r2SCAN+rVV10 run on rhombohedral In2GaPuI6 (space group R3) finished: energy offset ΔE to the next same-spin valence band = 0.08 eV
DFT-r2SCAN run on tetragonal LuNiOsSi2 (space group I-4m2) finished: ratio of absorption cross-section to particle volume for a small sphere suspended in water at wavelengths of 400 to 700 nm = 19 μm²/μm³, ratio of absorption cross-section to particle volume for a small sphere suspended in water at wavelengths of 700 to 1350 nm = 5.0 μm²/μm³